Simulation summary

We ran r²SCAN on sodium ditellurite [C2/c, no. 15] and found that its formation energy relative to the convex hull is 0.0 meV per atom, its atomization energy per atom is 3.77 eV atom⁻¹, its theoretical density is 4.63 g/cm³ and its DFT+SOC formation energy is -1.437 eV atom⁻¹. As measured, Na2Te2O5 (amorphous) has a density of 4.2 g/cm³.
When Be$_2$GeSiAs$_4$ [I$\bar{4}$, no. 82] is calculated with r²SCAN, the formation energy relative to the convex hull is 0.0 meV per atom, the atomization energy per atom is 3.72 eV atom⁻¹ and the theoretical density is 4.49 g/cm³.
When SrAg$_2$HfF$_8$ [Pmmm, no. 47] is calculated with r²SCAN, the formation energy relative to the convex hull is 74 meV per atom, the atomization energy per atom is 4.85 eV atom⁻¹, the theoretical density is 6.03 g/cm³ and the DFT+SOC formation energy is -3.100 eV atom⁻¹.
When KCaZnBr5 [C2/c] is calculated with r²SCAN+rVV10, the formation energy relative to the convex hull is 26 meV per atom, the atomization energy per atom is 3.26 eV atom⁻¹ and the theoretical density is 3.45 g/cm³.
We ran r²SCAN+rVV10 on K$_2$MgSnSe$_4$ [I$\bar{4}$2m, no. 121] and found that its formation energy relative to the convex hull is 0.0 meV per atom, its atomization energy per atom is 3.42 eV atom⁻¹, its theoretical density is 4.05 g/cm³ and its DFT+SOC formation energy is -1.178 eV atom⁻¹.
We ran r²SCAN+rVV10 on C$_{14}$H$_4$S$_{12}$ [P$\bar{1}$, no. 2] and found that its formation energy relative to the convex hull is 365 meV per atom, its atomization energy per atom is 4.82 eV atom⁻¹ and its theoretical density is 2.05 g/cm³.
When C$_{19}$H$_6$F$_6$O$_6$ [P2$_1$, no. 4] is calculated with r²SCAN+rVV10, the formation energy relative to the convex hull is 246 meV per atom, the atomization energy per atom is 5.58 eV atom⁻¹ and the theoretical density is 1.82 g/cm³.
When K2Cr2AsSe6 [C2/m] is calculated with r²SCAN+rVV10, the formation energy relative to the convex hull is 13 meV per atom, the atomization energy per atom is 3.47 eV atom⁻¹ and the theoretical density is 4.39 g/cm³.
We ran r²SCAN+rVV10 on CeGdH2Br4 [P-6m2] and found that its formation energy relative to the convex hull is 7 meV per atom, its atomization energy per atom is 4.14 eV atom⁻¹ and its theoretical density is 5.45 g/cm³.
We ran r²SCAN+rVV10 on BiKrF7 [P21/c] and found that its formation energy relative to the convex hull is 0.0 meV per atom, its atomization energy per atom is 2.35 eV atom⁻¹, its theoretical density is 4.83 g/cm³ and its DFT+SOC formation energy is -1.320 eV atom⁻¹.
When K$_3$ReCl$_2$F$_6$ [C2/m, no. 12] is calculated with r²SCAN, the formation energy relative to the convex hull is 58 meV per atom, the atomization energy per atom is 3.97 eV atom⁻¹, the theoretical density is 3.39 g/cm³ and the DFT+SOC formation energy is -2.468 eV atom⁻¹.
We ran r²SCAN on La$_2$MgNbO$_6$ [R$\bar{3}$, no. 148] and found that its formation energy relative to the convex hull is 45 meV per atom, its atomization energy per atom is 6.63 eV atom⁻¹ and its theoretical density is 6.40 g/cm³.
We ran r²SCAN+rVV10 on CsLi$_2$As [Pmmn, no. 59] and found that its formation energy relative to the convex hull is 0.0 meV per atom, its atomization energy per atom is 2.49 eV atom⁻¹ and its theoretical density is 3.49 g/cm³.
We ran r²SCAN on beta-Na$_2$CuP$_2$O$_7$ and found that its formation energy relative to the convex hull is 0.0 meV per atom, its atomization energy per atom is 4.90 eV atom⁻¹ and its theoretical density is 3.09 g/cm³.
When LiMnF$_5$ [Pmmn, no. 59] is calculated with r²SCAN+U, the formation energy relative to the convex hull is 36 meV per atom and the theoretical density is 3.04 g/cm³.
We ran r²SCAN+U on CuFeO(PO$_4$) [Pnma, no. 62] and found that its formation energy relative to the convex hull is 0.0 meV per atom and its theoretical density is 4.41 g/cm³.
We ran r²SCAN+rVV10 on C$_{16}$H$_{15}$NO$_4$ [P$\bar{1}$, no. 2] and found that its formation energy relative to the convex hull is 194 meV per atom, its atomization energy per atom is 5.09 eV atom⁻¹ and its theoretical density is 1.49 g/cm³.
We ran r²SCAN+rVV10 on TlNpBr$_4$ [C2/c, no. 15] and found that its formation energy relative to the convex hull is 95 meV per atom, its atomization energy per atom is 3.74 eV atom⁻¹, its theoretical density is 5.84 g/cm³ and its DFT+SOC formation energy is -1.474 eV atom⁻¹.
When Ag3Cd2PuO6 [C2/m] is calculated with r²SCAN, the formation energy relative to the convex hull is 20 meV per atom, the atomization energy per atom is 3.94 eV atom⁻¹, the theoretical density is 7.76 g/cm³ and the DFT+SOC formation energy is -1.384 eV atom⁻¹.
We ran r²SCAN on calcium diselenite [Pbcn, no. 60] and found that its formation energy relative to the convex hull is 13 meV per atom, its atomization energy per atom is 4.23 eV atom⁻¹ and its theoretical density is 3.53 g/cm³.
We ran r²SCAN on CuScSe$_2$ [C2/m, no. 12] and found that its formation energy relative to the convex hull is 0.0 meV per atom, its atomization energy per atom is 4.54 eV atom⁻¹ and its theoretical density is 5.33 g/cm³. As measured, CuScSe2 (trigonal, P-3) has a density of 5.39 g/cm³ (X-ray).
We ran r²SCAN+U+rVV10 on RbKCoBr$_4$ [P2$_1$/m, no. 11] and found that its formation energy relative to the convex hull is 0.0 meV per atom and its theoretical density is 3.59 g/cm³.
We ran r²SCAN on SrPbF4 [P4/mmm] and found that its formation energy relative to the convex hull is 0.0 meV per atom, its atomization energy per atom is 4.75 eV atom⁻¹, its theoretical density is 6.13 g/cm³ and its DFT+SOC formation energy is -3.336 eV atom⁻¹.
When Pb$_2$RhF$_7$ [P2$_1$/c, no. 14] is calculated with r²SCAN, the formation energy relative to the convex hull is 0.0 meV per atom, the atomization energy per atom is 4.02 eV atom⁻¹, the theoretical density is 7.40 g/cm³ and the DFT+SOC formation energy is -2.223 eV atom⁻¹.